AM05 gives ScZrSn [I4mm] a conventional cell volume (6 atoms) of 130.2 Å³ and a volume per atom of 21.70 Å³.

PBEsol predicts that La4Zn4AlIn3 [Pm] has a conventional cell volume (12 atoms) of 286.0 Å³ and a volume per atom of 23.83 Å³.

TM gives LaLuO2Te [I4mm] a conventional cell volume of 198.7 Å³, a number of formula units Z of 2 and a volume per atom of 19.87 Å³.

PBEsol gives Mg2Cd2HgSe5 [C2] a conventional cell volume of 548.5 Å³ and a number of formula units Z of 2.

SCAN+rVV10 gives VAl [P2_1/m] a conventional cell volume (Z = 2) of 55.83 Å³.

PET-OMat-S (machine-learned potential) predicts that omega-zirconium has a conventional cell volume of 69.51 Å³ and a number of atoms in the cell of 3.

r2SCAN gives Sr2Ca2Fe6Ru2GeSi7 [P4mm] a conventional cell volume (20 atoms) of 344.8 Å³.

r2SCAN+rVV10 predicts that Mg3Rh2NiIn3 [P-62m] has a conventional cell volume of 154.6 Å³ and a number of atoms in the cell of 9.